Calculated properties

- monoclinic Zn2Ge2As3P (C2), oxygen at the phosphorus position: r2SCAN with HSE06 band edges trap level E_t − E_v (0/+) 0.29 eV, trap depth E_c − E_t (0/+) 1.06 eV, trap level E_t − E_v (-/0) 0.57 eV, trap depth E_c − E_t (-/0) 0.78 eV
- monoclinic Cu2ZnSiSe2S2 (C2), vacant copper site: HSE06 trap level E_t − E_v (-/0) 0.11 eV, trap depth E_c − E_t (-/0) 1.95 eV
- α-Al2O3 (R-3c), Ca on Al's site next to N on O's site: HSE06 trap level E_t − E_v (-/0) 2.28 eV, trap depth E_c − E_t (-/0) 5.82 eV, trap level E_t − E_v (2-/-) 4.17 eV, trap depth E_c − E_t (2-/-) 3.93 eV
- amorphous Zr0.1818Al0.1818O0.6364, holes trapped by the film itself, site-to-site average: r2SCAN (remark: the same calculation in HSE06 failed its lab check; a learned potential made the glass) trap level E_t − E_v (+/2+) 0.36 eV, trap level E_t − E_v (0/+) 0.19 eV, trap level E_t − E_v (0/2+) 0.28 eV
- triclinic Y4Zr3O12 (P-1), yttrium-on-zirconium antisite defect, crystallographic site 2i, (x, y, z) = (0.15, 0.6, 0.33): DD-RSH-CAM trap level E_t − E_v (-/+) 1.82 eV, trap depth E_c − E_t (-/+) 5.34 eV
- KSc2F7 (Cmmm), interstitial H: r2SCAN with HSE06 band edges trap level E_t − E_v (-/+) 5.88 eV, trap depth E_c − E_t (-/+) 2.47 eV
- orthorhombic ordered W0.5Mo0.5S2 (Cmm2), sulfur-on-tungsten antisite defect: DD-RSH-CAM trap level E_t − E_v (-/0) 0.74 eV, trap depth E_c − E_t (-/0) 0.83 eV, trap level E_t − E_v (2-/-) 1.42 eV, trap depth E_c − E_t (2-/-) 0.15 eV
- trigonal InSiTe3 (P-31m), vacant tellurium site: HSE06 (remark: further charges may be stable) trap level E_t − E_v (0/2+) 0.32 eV, trap depth E_c − E_t (0/2+) 0.63 eV
- monoclinic BiIn2GaS6 (P2_1/m), tin at the bismuth position: r2SCAN+rVV10 with HSE06 band edges trap level E_t − E_v (0/+) 1.03 eV, trap depth E_c − E_t (0/+) 1.69 eV, trap level E_t − E_v (-/0) 1.11 eV, trap depth E_c − E_t (-/0) 1.61 eV
- trigonal carborundum (P3m1), phosphorus at the silicon position, 1b position, fractional coordinates 1/3, 2/3, 0.6: HSE06 trap level E_t − E_v (0/+) 2.58 eV, trap depth E_c − E_t (0/+) 0.05 eV [measured: SiC (4H, P63mc): defect level below the conduction band = 60 meV (for P, donor, hexagonal Si site), defect level below the conduction band = 93 meV, or 0.093 eV (for P, donor, deeper of two levels)]
- cubic cadmium monoxide (Fm-3m), chlorine at the oxygen position: HSE06 trap level E_t − E_v (0/+) 0.90 eV, trap depth E_c − E_t (0/+) 0.00 eV
- AgInGeTe4 (I-4), Mg on In's site: r2SCAN+rVV10 with HSE06 band edges trap level E_t − E_v (-/0) 0.03 eV, trap depth E_c − E_t (-/0) 1.32 eV
- orthorhombic barium digermanide (Pnma), aluminum at the germanium position, 4c position, (x, y, z) = (0.42, 0.25, 0.59): r2SCAN with HSE06 band edges trap level E_t − E_v (-/0) 0.22 eV, trap depth E_c − E_t (-/0) 0.78 eV
- GaAlN2 (Pmc21), Mg on Al's site: r2SCAN with HSE06 band edges (remark: further charges may be stable) trap level E_t − E_v (-/0) 0.77 eV, trap depth E_c − E_t (-/0) 3.61 eV
- orthorhombic Sr2GaAlSe5 (Cmc2_1), silicon at the aluminum position: r2SCAN+rVV10 with HSE06 band edges trap level E_t − E_v (0/+) 1.13 eV, trap depth E_c − E_t (0/+) 1.14 eV, trap level E_t − E_v (-/0) 1.48 eV, trap depth E_c − E_t (-/0) 0.78 eV
- russellite bismuth tungsten oxide, vacant oxygen site, crystallographic site 4a located at 0.24, 0.5, 0.78: r2SCAN with HSE06 band edges (remark: further charges may be stable) trap level E_t − E_v (0/2+) 2.77 eV, trap depth E_c − E_t (0/2+) 0.59 eV
- hexagonal Ba4Nb2O9 (P6_3/m), vacant barium site, crystallographic site 4f, x/a = 1/3, y/b = 2/3, z/c = 0.14: HSE06 trap level E_t − E_v (0/2+) 0.98 eV, trap depth E_c − E_t (0/2+) 4.18 eV, trap level E_t − E_v (2-/0) 1.50 eV, trap depth E_c − E_t (2-/0) 3.66 eV
- tetragonal AgZnVO4 (I-4), zinc-on-silver antisite defect: r2SCAN with HSE06 band edges (remark: further charges may be stable) trap level E_t − E_v (0/+) 2.84 eV, trap depth E_c − E_t (0/+) 0.93 eV
- Ba3Zr2O7 (I4/mmm), Ba vacancy, site 4e at 0 0 0.19: r2SCAN with HSE06 band edges trap level E_t − E_v (2-/-) 1.04 eV, trap depth E_c − E_t (2-/-) 3.65 eV
- monoclinic LaCuTeS (P2_1/c), nitrogen at the sulfur position: DD-RSH-CAM trap level E_t − E_v (-/0) 0.01 eV, trap depth E_c − E_t (-/0) 1.08 eV
- CaGa2O4 (P21/c), interstitial Ga: HSE06 trap level E_t − E_v (+/3+) 2.99 eV, trap depth E_c − E_t (+/3+) 1.90 eV
- CsAgO (I4/mmm), F on O's site: r2SCAN+rVV10 with HSE06 band edges trap level E_t − E_v (0/+) 1.81 eV, trap depth E_c − E_t (0/+) 0.93 eV, trap level E_t − E_v (-/0) 1.99 eV, trap depth E_c − E_t (-/0) 0.76 eV
- sinoite (disilicon dinitride oxide), pair made of boron at the silicon position and fluorine at the oxygen position: HSE06 (remark: B_Si–F_O(-2) is lower with its parts further apart; the host may rearrange around B_Si–F_O(-2)) trap level E_t − E_v (2-/0) 6.02 eV, trap depth E_c − E_t (2-/0) 0.59 eV
- orthorhombic KCuZrS3 (Cmcm), vacant potassium site: DD-RSH-CAM trap level E_t − E_v (-/0) 0.01 eV, trap depth E_c − E_t (-/0) 1.90 eV